Crystal & Functional & Remark & Result \\
\hline
YGa$_2$(10$\bar{1}$1) [P6/mmm] on ScAl$_3$N$_4$(010) [Cm] [wurtzite (11-20)] & r2SCAN+rVV10 & this method failed a lab check: work of separation & separation work 1.46 J/m2 \\
calcium fluoride (110) [Fm$\bar{3}$m] on lanthanum hafnate (110) [Fd$\bar{3}$m] & r2SCAN+rVV10 & - & separation work 1.10 J/m2; shortest interatomic distance across the interface 2.25 Å; interface dipole (ID) -0.26 eV \\
indium nitride (11$\bar{2}$0) [P6$_3$mc] on TlAsS$_2$(001) [P2$_1$/c] & r2SCAN+rVV10 & - & separation work 1.17 J/m2; shortest interatomic distance across the interface 1.90 Å; interface dipole (ID) 0.15 eV \\
copper(111) on lithium gallate (010) (β-NaFeO2 type) & r2SCAN+rVV10 & this method failed a lab check: a work of adhesion's change between two substrates & ideal work of separation (W$_{sep}$) 1.30 J/m2; adhesion work (no more than twice the surface energy of the metal) 1.30 J/m2; equilibrium wetting angle θ$_{eq}$ 107 deg \\
nickel(001) on lanthanum oxyorthosilicate (100) (X1 oxyorthosilicate type) & r2SCAN+rVV10 & this method failed a lab check: a work of adhesion's change between two substrates & ideal work of separation (W$_{sep}$) 1.42 J/m2; adhesion work (no more than twice the surface energy of the metal) 1.42 J/m2; equilibrium wetting angle θ$_{eq}$ 121 deg \\
AuSn$_4$(010) [Ccce] on barium stannate (100) [Pm$\bar{3}$m] & r2SCAN+rVV10 & this method failed a lab check: work of separation & separation work 0.88 J/m2 \\
thallium antimony telluride (0001) [R$\bar{3}$m] on gallium arsenide (111)B [F$\bar{4}$3m] & r2SCAN+rVV10 & - & separation work 0.50 J/m2; shortest interatomic distance across the interface 2.72 Å; interface dipole (ID) -1.23 eV \\
P-3m1 SnS2(0001) on Cmc21 Ag2GeS3(100) & r2SCAN+rVV10 & - & separation work 0.249 J/m2; shortest interatomic distance across the interface 3.30 Å; interface dipole (ID) -0.128 eV \\
beryllium oxide (11$\bar{2}$0) [P6$_3$mc] on Gd$_3$NbO$_7$(111) [Cmcm] & r2SCAN+rVV10 & - & separation work 1.48 J/m2; shortest interatomic distance across the interface 1.60 Å; interface dipole (ID) 1.82 eV \\
bismuth(0001) on yttrium orthovanadate (110) (zircon type) & r2SCAN+rVV10 & this method failed a lab check: a work of adhesion's change between two substrates & ideal work of separation (W$_{sep}$) 0.25 J/m2; adhesion work (no more than twice the surface energy of the metal) 0.25 J/m2; equilibrium wetting angle θ$_{eq}$ 101 deg \\
platinum diselenide (0001) [P$\bar{3}$m1] on NbBO$_4$(100) [I4$_1$/amd] & r2SCAN+rVV10 & this method failed a lab check: work of separation & separation work 0.35 J/m2 \\
aluminum nitride (10$\bar{1}$0) [P6$_3$mc] on Rb$_2$PtC$_2$(11$\bar{2}$0) [P$\bar{3}$m1], fit 2 & r2SCAN+rVV10 & - & separation work 0.839 J/m2; shortest interatomic distance across the interface 2.86 Å; interface dipole (ID) 1.89 eV \\
CuAl(10$\bar{1}$) [C2/m] on titanium diantimonide (112) [I4/mcm] & r2SCAN+rVV10 & - & separation work 1.66 J/m2; shortest interatomic distance across the interface 2.54 Å; Φ(CuAl) − Φ(TiSb$_2$) -0.03 eV \\
terbium nitride (100) [Fm$\bar{3}$m] on alumina(01$\bar{1}$2) [R$\bar{3}$c] & r2SCAN+rVV10 & - & separation work 3.04 J/m2; shortest interatomic distance across the interface 2.05 Å; interface dipole (ID) -1.46 eV \\
potassium selenide (110) [Fm$\bar{3}$m] on germanium(110) [Fd$\bar{3}$m], fit 3 & r2SCAN+rVV10 & - & separation work 0.706 J/m2; shortest interatomic distance across the interface 2.48 Å; interface dipole (ID) -2.42 eV \\
cobalt disilicide (111) [Fm$\bar{3}$m] on gallium oxide (0001) [R$\bar{3}$c] & r2SCAN+rVV10 & this method failed a lab check: work of separation & separation work 1.32 J/m2 \\
Fm-3m Th(111) on P63mc AlN(0001)A & r2SCAN+rVV10 & this method failed a lab check: work of separation & separation work 3.31 J/m2 \\
magnesium iodide (0001) [P$\bar{3}$m1] on K$_2$Pt(111) [Fm$\bar{3}$m] & r2SCAN+rVV10 & - & separation work 0.187 J/m2; shortest interatomic distance across the interface 3.46 Å; interface dipole (ID) 0.270 eV \\
copper germanium sulfide (010) [Cc] on LSO(20$\bar{1}$) [C2/c] & r2SCAN+rVV10 & - & separation work 0.82 J/m2; shortest interatomic distance across the interface 1.78 Å; interface dipole (ID) 1.61 eV \\